Calculated properties

Task: estimate the TM result for A-type Y2O3 [P-3m1].
Answer: unit-cell volume 67.55 Å³, number of formula units Z 1 and volume per atom 13.51 Å³

Task: estimate the r²SCAN result for CsCl-type MgLa.
Answer: unit-cell volume 63.06 Å³ and number of atoms in the cell 2

Task: estimate the PBEsol result for UNi2 [Cmcm].
Answer: unit-cell volume (Z = 4) 175.9 Å³

Q: What does r²SCAN give for TiNb₂AlB₈ [P6/mmm, hexagonal]?
A: The unit-cell volume (Z = 1) is 106.6 Å³ and the volume per atom is 8.880 Å³.

Q: What does r²SCAN give for Co₃FeS₄ [P-42m, tetragonal]?
A: The unit-cell volume is 143.3 Å³, the number of formula units Z is 1 and the volume per atom is 17.91 Å³.

Q: What does SevenNet-l3i5 (machine-learned potential) give for Ni₂STe [P-6m2, hexagonal]?
A: The unit-cell volume is 64.18 Å³, the number of formula units Z is 1 and the volume per atom is 16.04 Å³.

Q: What does r2SCAN+SOC give for TaNO [C2/m]?
A: The unit-cell volume (Z = 8) is 322.2 Å³ and the volume per atom is 13.43 Å³.

Task: estimate the LDA result for Li₅AuCu₄ [Cmmm, orthorhombic].
Answer: unit-cell volume (20 atoms) 246.1 Å³

Q: What does PBEsol give for ε-Hf₃N₂?
A: The unit-cell volume (hexagonal axes, Z = 3) is 204.2 Å³.

Q: What does rigid-ion Morse (force field) give for CaZnGe2O6 [R-3]?
A: The unit-cell volume (hexagonal axes, Z = 3) is 370.0 Å³.

Task: estimate the r2SCAN+U result for Ba₃Fe₂Ta₆O₂₁ [C2/c, monoclinic].
Answer: unit-cell volume (128 atoms) 1729 Å³

Task: estimate the r2SCAN+rVV10 result for Na₂SnO₂ (sodium stannite) [C2/c, monoclinic].
Answer: unit-cell volume 642.8 Å³, number of atoms in the cell 40 and volume per atom 16.07 Å³

Q: What does PET-OMat-S (machine-learned potential) give for DyY [R-3m, rhombohedral]?
A: The unit-cell volume (hexagonal axes) is 190.8 Å³, the number of atoms in the cell is 6 and the volume per atom is 31.81 Å³.

Task: estimate the r²SCAN result for MnNi3H4 [Pm-3m].
Answer: unit-cell volume 53.36 Å³ and number of atoms in the cell 8

Task: estimate the rev-vdW-DF2 result for Zr2Sn2S5Se3 [Pm].
Answer: unit-cell volume 290.1 Å³ and number of formula units Z 1

Task: estimate the PBE result for KAuO₂ (potassium aurate) [Cmcm, orthorhombic].
Answer: unit-cell volume (Z = 4) 329.6 Å³ and volume per atom 20.60 Å³

Task: estimate the r²SCAN result for Fe₂Pd₈Ni [C2/m, monoclinic].
Answer: unit-cell volume (22 atoms) 313.8 Å³ and volume per atom 14.26 Å³

Task: estimate the r²SCAN result for TiRh2Ge [I4/mmm].
Answer: unit-cell volume 112.6 Å³ and number of atoms in the cell 8

Q: What does r²SCAN give for CePd₂Al₇ [Cmmm, orthorhombic]?
A: The unit-cell volume is 353.2 Å³ and the number of formula units Z is 2.

Task: estimate the r²SCAN result for SrRuO₃ (SRO) [R-3, rhombohedral].
Answer: unit-cell volume (hexagonal axes) 411.0 Å³ and number of formula units Z 6

Task: estimate the SCAN result for Ru2W3C2N3 [P-6m2].
Answer: unit-cell volume (10 atoms) 101.2 Å³

Q: What does rigid-ion Morse (force field) give for Sr₂ZnO₃ [Immm, orthorhombic]?
A: The unit-cell volume is 179.8 Å³ and the number of atoms in the cell is 12.

Q: What does r2SCAN+rVV10 give for TlAcGeS₄ [P2₁/m, monoclinic]?
A: The unit-cell volume is 374.5 Å³ and the number of atoms in the cell is 14.

Task: estimate the PBEsol result for Nb₂ON₂F [Cmmm, orthorhombic].
Answer: unit-cell volume 141.0 Å³, number of atoms in the cell 12 and volume per atom 11.75 Å³

Task: estimate the SevenNet-0 (machine-learned potential) result for Li3TaO4 [I-43m].
Answer: unit-cell volume 617.8 Å³ and number of formula units Z 8

Q: What does revTPSS give for In₄Sb₃P [P-43m, cubic]?
A: The unit-cell volume is 261.6 Å³, the number of formula units Z is 1 and the volume per atom is 32.70 Å³.

Q: What does HSE06 give for Bi₃ScS₆ [P2₁/m, monoclinic]?
A: The unit-cell volume (Z = 2) is 505.2 Å³ and the volume per atom is 25.26 Å³.

Q: What does Stillinger-Weber (force field) give for ordered Hg₀.₈Cd₀.₂Te [Imm2, orthorhombic]?
A: The unit-cell volume (20 atoms) is 675.1 Å³.

Task: estimate the SevenNet-0 (machine-learned potential) result for Pr₂Ag₂O₅ [C2/m, monoclinic].
Answer: unit-cell volume (Z = 2) 277.4 Å³

Q: What does r2SCAN+rVV10 give for NbOI₂ (niobium oxide diiodide) [C2, monoclinic]?
A: The unit-cell volume is 433.7 Å³ and the number of formula units Z is 4.

Q: What does r²SCAN give for Ta₂Co₃Au₂ [R-3m, rhombohedral]?
A: The unit-cell volume (hexagonal axes, 21 atoms) is 310.3 Å³ and the volume per atom is 14.78 Å³.

Task: estimate the PBEsol result for KTaB₂O₆ [Cmc2₁, orthorhombic].
Answer: unit-cell volume 611.2 Å³ and number of atoms in the cell 40